DFT-r2SCAN gives Mg2Ag5Al3 in C2/m a C44 of 49.8 GPa, a C55 of 35.5 GPa, a C66 of 25.9 GPa, a C15 of 5.8 GPa, a C25 of 7.4 GPa and a C35 of -7.3 GPa. DFT-r2SCAN predicts that olivine-type CaYGaO₄ (for T = 600 K) has a lattice thermal conductivity of 4.8 W/m·K, a κL (isotopically pure) of 4.9 W/m·K, a lattice contribution to the thermal conductivity with 100 nm grains of 3.5 W/m·K, a lattice component of thermal diffusivity of 1.7 mm²/s, a ρc_v of 2.76 MJ/(m³ K) and a heat-capacity-weighted anharmonic phonon linewidth as a percentage of frequency of 3.4. r2SCAN+rVV10 gives rhombohedral CsNaO in R3̄m a computed band gap of 1.93 eV. r2SCAN+rVV10 predicts that monoclinic K₃SmAc₂S₆ in C2/m has a volume per atom of 29.4 Å³ per atom. DFT-r2SCAN gives Fr2Np2O7 in C2/m an energy above hull (E_hull) of 0.0 meV/atom, a crystallographic density Dx of 7.75 g/cm³ and a formation energy per atom including spin-orbit coupling of -2.842 eV per atom. r2SCAN shifted to the HSE06 gap predicts that monoclinic Ag₂CrV₂S₆ in C2/m has a computed onset energy in excess of the band gap Eg of 0.26 eV, an E_onset (direct absorption, α = 10/μm) of 1.20 eV and a limiting efficiency of a 0.5-micrometre-thick solar cell based on the direct absorption spectrum of 20.9 %. r2SCAN+U predicts that orthorhombic NaCrF₆ in Pnma has a formation energy from the elements of -2.55 eV per atom. DFT-r2SCAN gives trigonal AcBeGeH in P3m1 a formation energy from the elements of -0.68 eV per atom. r2SCAN + SOC predicts that n-type carriers in monoclinic YZrF₇ in P2₁ has a highest power factor normalised by the relaxation time at 300 K of 8.8 ×10¹⁰ W/(m K² s), a highest power factor normalised by the relaxation time at 600 K of 10 ×10¹⁰ W/(m K² s) and a highest power factor normalised by the relaxation time at 900 K of 9.0 ×10¹⁰ W/(m K² s). rev-vdW-DF2 gives monoclinic Rb₂AuCuSe₂ in C2/m a lowest ω_opt(Γ) (< 0 if imaginary) of 24.55 1/cm. DFT-r2SCAN predicts that CsZn2(BO3)F2 in R32 has a DOS effective mass md* of the conduction band of 0.53 m0, a 300 K effective density of conduction-band states NC of 9.8e+18 cm⁻³, an energy of the next conduction band above the lowest one of 3.30 eV, an effective hole mass of 2.2 m0, a valence band DOS mass of 6.5 m0 and a Nv at 300 K of 4.2e+20 cm⁻³. DFT-r2SCAN predicts that rhombohedral RuIrF₆ in R3̄ (for T = 300 K) has a lattice thermal conductivity of 18 W/m·K, a κL (isotopically pure) of 18 W/m·K, a lattice contribution to the thermal conductivity with 100 nm grains of 11 W/m·K, a lattice component of thermal diffusivity of 6.7 mm²/s, a ρc_v of 2.74 MJ/(m³ K) and a heat-capacity-weighted anharmonic phonon linewidth as a percentage of frequency of 1.9. DFT-r2SCAN predicts that LaPtZn2Ga in Imm2 has an unscreened Drude plasma energy of 5.14 eV, a minimum Drude plasma frequency over polarization directions of 3.97 eV, a lowest plasmon frequency of 12.83 eV, a plasmonic FOM (−Re ε/Im ε) at 633 nm of 0.65, a fraction of incident sunlight absorbed by an opaque specimen of 34 % and a fraction of daylight transmitted by a 10-nm-thick film of 33 %. DFT-r2SCAN predicts that double perovskite Sr₂ScReO₆ has a Sc NQCC (absolute value) of 9.54 MHz, a highest pure quadrupole resonance frequency of scandium of 2.01 MHz, a rhenium electric field gradient (Vzz) of -15.3 ×10²¹ V/m², an EFG asymmetry parameter η at the Re site of 0.07, a Re NQCC (absolute value) of 716 MHz and a highest pure quadrupole resonance frequency of rhenium of 215 MHz. DFT-HSE06 predicts that hexagonal LaLi₃Al₂ in P6/mmm (+1% strain along the [112̄0] axis, no transverse cell relaxation) has an E_strain of 0.102 meV/atom and a σ_uniaxial (tensile > 0) of 0.073 GPa. DFT-r2SCAN predicts that Cu2GeSb in P-6m2 has a logarithmic average phonon frequency ω_log in r2SCAN of 9.8 meV, a r2SCAN London penetration depth λL in the clean limit of 33 nm, an intrinsic coherence length ξ0 from r²SCAN of 588 nm, a r2SCAN superconducting gap anisotropy on the Fermi surface of 73 % and a twice the first moment of the Eliashberg function α²F(ω) in r2SCAN of 89 meV².